DFT results

At the r2SCAN meta-GGA level, SrLaAlGeO6 (R3) shows a conventional cell volume (hexagonal axes, 30 atoms) of 329.1 Å³ and a volume per atom of 10.97 Å³.

At the HSE06 hybrid DFT level, NaAlSiSe4 (I-4) shows a unit cell volume of 371.6 Å³, a number of atoms in the cell of 14 and a volume per atom of 26.55 Å³.

At the rVV10 level, C8H4F2O2 (C2/c) shows a unit-cell volume of 733.0 Å³ and a number of formula units Z of 4.

At the r2SCANh level, the potassium indium oxide KInO2 (R-3m) shows a volume of the conventional unit cell (hexagonal axes) of 172.1 Å³ and a number of formula units Z of 3.

At the DFT (PBEsol) level, GaAl4N2P3 (I-4m2) shows a unit cell volume of 313.8 Å³, a number of formula units Z of 2 and a volume per atom of 15.69 Å³.

At the r2SCAN meta-GGA level, TiOs2Si (Fm-3m) shows a unit cell volume of 217.0 Å³, a number of formula units Z of 4 and a volume per atom of 13.56 Å³.

According to DFT (PBEsol), the potassium manganese chloride KMnCl3 (Pm-3m) has a cell volume V (5 atoms) of 119.2 Å³ and a volume per atom of 23.84 Å³.

According to CHGNet 0.3.0 (machine-learned potential), Ruddlesden-Popper Ba2PbO4 (I4/mmm) has a conventional cell volume (14 atoms) of 258.5 Å³.

According to DFT-LDA, the gallium aluminum antimonide Ga2AlSb3 (P3m1) has a unit cell volume of 167.2 Å³ and a number of atoms in the cell of 6.

At the rVV10 level, WZrS2Te2 (P-6m2) shows a conventional cell volume of 140.8 Å³, a number of formula units Z of 1 and a volume per atom of 23.47 Å³.

According to r2SCAN meta-GGA, wolframite NiWO4 has a unit-cell volume of 127.4 Å³ and a number of formula units Z of 2.

According to DFT (PBEsol), Sb2O3 (P-421c) has a unit cell volume of 312.8 Å³ and a number of formula units Z of 4.